Simulation summary

Crystal, Symmetry, Case, Theory, Remark, Result
Fe4AlGe, Pmc21, -, r²SCAN, -, 3d-projected electron count per Fe site in the occupied bands 6.8; barycentre of the filled part of the Fe 3d band referenced to the Fermi energy -2.77 eV; 3p-projected electron count per Al site in the occupied bands 2.6; barycentre of the filled part of the Al 3p band referenced to the Fermi energy -4.02 eV; 4s-projected electron count per Ge site in the occupied bands 1.4; barycentre of the filled part of the Ge 4s band referenced to the Fermi energy -9.98 eV
amorphous La50Sr50 oxide, -, -, r2SCAN+rVV10, a learned potential made the glass, phonon heat capacity C_v(500 K) in the harmonic approximation 0.400 J/g·K; phonon heat capacity C_v(600 K) in the harmonic approximation 0.406 J/g·K
LaAgTiO4, P4/nmm, CB electrons, HSE06 + spin-orbit coupling, -, Seebeck coefficient at 300 K and a carrier concentration of 1e+18 cm⁻³ -469 μV K⁻¹; Seebeck coefficient at 300 K and a carrier concentration of 1e+19 cm⁻³ -275 μV K⁻¹; Seebeck coefficient at 300 K and a carrier concentration of 1e+20 cm⁻³ -105 μV K⁻¹
Ga2Te3, R-3m, -, r2SCAN+rVV10, without LO-TO splitting, maximum zone-center phonon frequency (no LO-TO splitting) 183 1/cm